H3PO4 in P21/c, no. 14 / PET-OMat (a learned potential that was trained on PBE), at its own relaxed structure and not DFT's / unit-cell volume (32 atoms) 348.8 Å³ / volume per atom 10.90 Å³
BS in P63mc / DFT (LDA) / conventional cell volume (Z = 2) 45.06 Å³ / volume per atom 11.27 Å³
SnPb4Se5 in R-3m, no. 166 / PET-MAD-S 1.6 (machine-learned potential) / unit-cell volume (hexagonal axes) 876.0 Å³ / number of atoms in the cell 30
Bi3AsTe6 in R3m, no. 160 / HSE06+D3 / conventional cell volume (hexagonal axes) 919.5 Å³ / number of formula units Z 3
In3RhNi2 in Cmmm, no. 65 / DFT-r2SCAN / unit-cell volume 215.5 Å³ / number of formula units Z 2
InCu3Ba in I4mm, no. 107 / DFT-r2SCAN / volume of the unit cell 214.1 Å³ / number of formula units Z 2 / volume per atom 21.41 Å³
ZnCsSbCl6 in P312, no. 149 / r2SCAN+D3(BJ) / unit cell volume (9 atoms) 296.4 Å³ / volume per atom 32.93 Å³
Nb2LuYO8 in Cm, no. 8 / MACE-MPA-0 (machine-learned potential) / unit cell volume 373.9 Å³ / number of atoms in the cell 24
CaF2-type CoSi2 / PET-OMAD-S (machine-learned potential) / volume of the conventional unit cell (12 atoms) 150.0 Å³
RbNaCd3O4 in Cm / DFT-r2SCAN / unit cell volume 306.5 Å³ / number of atoms in the cell 18 / volume per atom 17.03 Å³
CaGeSe2 in Pm, no. 6 / DFT-r2SCAN / unit cell volume (4 atoms) 101.8 Å³ / volume per atom 25.45 Å³
SnCd2ZnO4 in P3m1 / DFT-PBEsol / cell volume 125.4 Å³ / number of formula units Z 1